Task: estimate the r2SCAN+rVV10 result for a hexagonal WS2 (0001)/cubic AlAs (110) stack.
Answer: separation work 0.245 J/m^2, d_min (film–substrate) 3.47 Å and interfacial dipole energy 0.0543 eV

Q: What does r2SCAN+D3(BJ) give for a sheet of ordered ZrS1.25Se0.25Te0.5 (Pm) (2-layer stack)?
A: The cleaving energy is 0.3 J/m^2.

Task: estimate the r2SCAN meta-GGA result for Mo3Ta2Ti3 (Immm).
Answer: Ti 3d projected DOS at the Fermi level (states/eV per Ti atom) 1.18, Ta 5d projected DOS at the Fermi level (states/eV per Ta atom) 0.93 and Mo 4d projected DOS at the Fermi level (states/eV per Mo atom) 0.98

Task: estimate the r2SCAN meta-GGA result for CuFe2Ge2(100) (Pmma) (top layer a half-occupied layer of FeCu, then FeGe2).
Answer: atom-projected moment m of the Fe atoms closest to the surface 2.91 μ_B